First-principles data

[r2SCAN] Bi2Pd9Mg in P4/mmm: energy above the hull (EAH) = 0.0 meV/atom, cohesive energy of the solid = 3.93 eV per atom, DOS at the Fermi level = 0.23 per eV per atom, band value of the electronic specific heat coefficient = 6.4 mJ/(mol K²), volumetric mass density = 11.73 g/cc, formation energy with SOC = -0.295 eV per atom
[r2SCAN] Al3GaCu12 in P4/mmm: energy above the hull (EAH) = 11 meV/atom, cohesive energy of the solid = 3.94 eV per atom, DOS at the Fermi level = 0.29 per eV per atom, band value of the electronic specific heat coefficient = 10.7 mJ/(mol K²), volumetric mass density = 7.84 g/cc
[r2SCAN] Ni4BaSi4 in I4/m: energy above the hull (EAH) = 70 meV/atom, cohesive energy of the solid = 4.84 eV per atom, DOS at the Fermi level = 0.48 per eV per atom, band value of the electronic specific heat coefficient = 10.26 mJ/(mol K²), volumetric mass density = 5.88 g/cc
[r2SCAN] ζ-Zn13Fe: energy above the hull (EAH) = 0.0 meV/atom, cohesive energy of the solid = 1.71 eV per atom, DOS at the Fermi level = 0.23 per eV per atom, band value of the electronic specific heat coefficient = 7.6 mJ/(mol K²), volumetric mass density = 7.62 g/cc; vs expt.: density = 7.18 g/cm³ (monoclinic)
[r2SCAN] V2FeNi6 in C2/m: energy above the hull (EAH) = 94 meV/atom, cohesive energy of the solid = 4.77 eV per atom, DOS at the Fermi level = 0.80 per eV per atom, band value of the electronic specific heat coefficient = 17.01 mJ/(mol K²), volumetric mass density = 8.51 g/cc
[r2SCAN] Pt3Pd2Ti4 in C2/m: energy above the hull (EAH) = 54 meV/atom, cohesive energy of the solid = 5.72 eV per atom, DOS at the Fermi level = 0.61 per eV per atom, band value of the electronic specific heat coefficient = 13.05 mJ/(mol K²), volumetric mass density = 11.82 g/cc, formation energy with SOC = -0.826 eV per atom
[r2SCAN] Ga2CoY in Pnma: energy above the hull (EAH) = 94 meV/atom, cohesive energy of the solid = 4.12 eV per atom, DOS at the Fermi level = 0.52 per eV per atom, band value of the electronic specific heat coefficient = 4.96 mJ/(mol K²), volumetric mass density = 6.98 g/cc
[r2SCAN] Ga6Pd4Y in P-6m2: energy above the hull (EAH) = 58 meV/atom, cohesive energy of the solid = 4.05 eV per atom, DOS at the Fermi level = 0.35 per eV per atom, band value of the electronic specific heat coefficient = 9.0 mJ/(mol K²), volumetric mass density = 8.40 g/cc
[r2SCAN] InCu2Sc8 in C2/m: energy above the hull (EAH) = 45 meV/atom, cohesive energy of the solid = 4.06 eV per atom, DOS at the Fermi level = 0.64 per eV per atom, band value of the electronic specific heat coefficient = 16.6 mJ/(mol K²), volumetric mass density = 4.22 g/cc
[r2SCAN] MoHf2Sb in P4/mmm: energy above the hull (EAH) = 80 meV/atom, cohesive energy of the solid = 5.56 eV per atom, DOS at the Fermi level = 0.55 per eV per atom, band value of the electronic specific heat coefficient = 5.16 mJ/(mol K²), volumetric mass density = 12.04 g/cc, formation energy with SOC = -0.341 eV per atom
[r2SCAN] WZr5 in Cm: energy above the hull (EAH) = 132 meV/atom, cohesive energy of the solid = 5.97 eV per atom, DOS at the Fermi level = 1.16 per eV per atom, band value of the electronic specific heat coefficient = 16.38 mJ/(mol K²), volumetric mass density = 8.09 g/cc, formation energy with SOC = 0.107 eV per atom
[r2SCAN] hexagonal Co7Th2: energy above the hull (EAH) = 53 meV/atom, cohesive energy of the solid = 5.03 eV per atom, DOS at the Fermi level = 0.98 per eV per atom, band value of the electronic specific heat coefficient = 20.79 mJ/(mol K²), volumetric mass density = 10.98 g/cc, formation energy with SOC = -0.051 eV per atom
[r2SCAN] Pd3Zr2 in Cmcm: energy above the hull (EAH) = 21 meV/atom, cohesive energy of the solid = 5.47 eV per atom, DOS at the Fermi level = 0.56 per eV per atom, band value of the electronic specific heat coefficient = 6.65 mJ/(mol K²), volumetric mass density = 9.37 g/cc
[r2SCAN] GaRu6Ta5 in Immm: energy above the hull (EAH) = 74 meV/atom, cohesive energy of the solid = 7.13 eV per atom, DOS at the Fermi level = 0.76 per eV per atom, band value of the electronic specific heat coefficient = 21.5 mJ/(mol K²), volumetric mass density = 14.28 g/cc, formation energy with SOC = -0.438 eV per atom
[r2SCAN] La3Y in R-3m: energy above the hull (EAH) = 4 meV/atom, cohesive energy of the solid = 3.97 eV per atom, DOS at the Fermi level = 1.07 per eV per atom, band value of the electronic specific heat coefficient = 10.08 mJ/(mol K²), volumetric mass density = 5.63 g/cc
[r2SCAN+rVV10] Bi3Ca8Sb3 in C2: energy above the hull (EAH) = 15 meV/atom, cohesive energy of the solid = 3.52 eV per atom, DOS at the Fermi level = 0.66 per eV per atom, band value of the electronic specific heat coefficient = 21.8 mJ/(mol K²), volumetric mass density = 5.07 g/cc, formation energy with SOC = -1.122 eV per atom
[r2SCAN+rVV10] CePuBr5 in P21/m: energy above the hull (EAH) = 2 meV/atom, cohesive energy of the solid = 4.24 eV per atom, DOS at the Fermi level = 0.35 per eV per atom, band value of the electronic specific heat coefficient = 5.74 mJ/(mol K²), volumetric mass density = 5.90 g/cc
[r2SCAN] IrNi6W in Fmmm: energy above the hull (EAH) = 106 meV/atom, cohesive energy of the solid = 5.38 eV per atom, DOS at the Fermi level = 0.88 per eV per atom, band value of the electronic specific heat coefficient = 16.56 mJ/(mol K²), volumetric mass density = 13.05 g/cc, formation energy with SOC = -0.001 eV per atom
[r2SCAN+rVV10] Ce2BaSe3 in P-3m1: energy above the hull (EAH) = 21 meV/atom, cohesive energy of the solid = 5.37 eV per atom, DOS at the Fermi level = 0.64 per eV per atom, band value of the electronic specific heat coefficient = 9.06 mJ/(mol K²), volumetric mass density = 6.12 g/cc
[r2SCAN] Rh5Mn in Cmmm: energy above the hull (EAH) = 18 meV/atom, cohesive energy of the solid = 5.22 eV per atom, DOS at the Fermi level = 1.02 per eV per atom, band value of the electronic specific heat coefficient = 14.40 mJ/(mol K²), volumetric mass density = 11.47 g/cc
[r2SCAN] MgAg2In in Fm-3m: energy above the hull (EAH) = 0.0 meV/atom, cohesive energy of the solid = 2.62 eV per atom, DOS at the Fermi level = 0.20 per eV per atom, band value of the electronic specific heat coefficient = 1.84 mJ/(mol K²), volumetric mass density = 7.87 g/cc
[r2SCAN] Sn4NiCo in P4/mmm: energy above the hull (EAH) = 18 meV/atom, cohesive energy of the solid = 3.79 eV per atom, DOS at the Fermi level = 0.28 per eV per atom, band value of the electronic specific heat coefficient = 3.90 mJ/(mol K²), volumetric mass density = 8.37 g/cc, formation energy with SOC = -0.049 eV per atom
[r2SCAN+rVV10] PtBiTe in Pmn21: energy above the hull (EAH) = 15 meV/atom, cohesive energy of the solid = 4.08 eV per atom, DOS at the Fermi level = 0.51 per eV per atom, band value of the electronic specific heat coefficient = 3.63 mJ/(mol K²), volumetric mass density = 11.3 g/cc, formation energy with SOC = -0.287 eV per atom; vs expt.: PtBiTe (maslovite, Pa-3): density = 11.81 g/cm³
[r2SCAN] BiIn3Mg4 in Pmma: energy above the hull (EAH) = 98 meV/atom, cohesive energy of the solid = 2.13 eV per atom, DOS at the Fermi level = 0.41 per eV per atom, band value of the electronic specific heat coefficient = 7.76 mJ/(mol K²), volumetric mass density = 5.65 g/cc, formation energy with SOC = -0.083 eV per atom